| compound | symmetry | functional | remark | result |
|---|---|---|---|---|
| Pd₉Ta₂Zr | I4/mmm | r2SCAN | - | cell volume V (Z = 2) 371.8 Å³ |
| HgZn3S4 | I-42m | r²SCAN+rVV10 | - | cell volume V (16 atoms) 331.4 Å³ |
| Co₃Cr₂Mn | C2/m | PBEsol | - | cell volume V 123.8 Å³; number of atoms in the cell 12 |
| AuSr₂Sb | Fm3̄m | PET-OMat-S (machine-learned potential) | - | cell volume V (Z = 4) 498.3 Å³; volume per atom 31.14 Å³ |
| MgGeP₂O₈ | C2/m | r²SCAN+D3(BJ)-ATM | - | cell volume V 248.1 Å³; number of atoms in the cell 24 |
| Ga₃ZnTi₂ | R3̄m | vdW-DF2 | - | cell volume V (hexagonal axes) 299.7 Å³; number of atoms in the cell 18 |
| GaIn₂As₃ | Cmc2₁ | PBEsol | - | cell volume V 630.2 Å³; number of atoms in the cell 24; volume per atom 26.26 Å³ |
| LiSbO₂ | P3m1 | r²SCAN+D3(BJ) | doubtful: it relaxed to a cell whose proportions differ from the given one's by over 8% | cell volume V (4 atoms) 62.99 Å³ |
| NbLu₂LiO₆ | P2₁ | HSE06 | - | cell volume V (Z = 2) 241.0 Å³ |
| Sn₂Rh₂Ca | Fmmm | r2SCAN | - | cell volume V 433.3 Å³; number of formula units Z 4 |
| IBrCl2 | P-1 | r²SCAN+rVV10 | - | cell volume V (Z = 2) 249.1 Å³ |
| CuSr₄O₅ | Immm | HSE06 | - | cell volume V (20 atoms) 312.0 Å³ |